Simulation summary

| Formula | Space group | Functional | Remark | Result |
|---|---|---|---|---|
| Ru2Co3Ni | P3m1 | HSEsol | doubtful: the cells may be in different spin or electronic states, so their differences needn't come from the stated change | magnetic moment 1.13 Bohr magnetons per atom |
| SrCu2Se2 | P-3m1 | hybrid DFT (HSE06) | - | cell parameter a 4.198 Å; lattice parameter c 7.026 Å; density ρ 5.771 g cm⁻³; average distance from each atom to its closest neighbor 2.630 Å |
| NiCoLaCa | Amm2, orthorhombic | PET-OMat-S (machine-learned potential) | - | minimum optical phonon frequency ω_min at the Γ point (imaginary modes negative) 70.51 1/cm |
| InHg2AgSe3S | Cm, monoclinic | DFT (r2SCAN) | - | density ρ 6.652 g cm⁻³; average distance from each atom to its closest neighbor 2.564 Å; cell parameter a 8.635 Å; lattice parameter b 8.614 Å; lattice parameter c 7.356 Å; lattice angle β of the conventional cell 125.4 deg |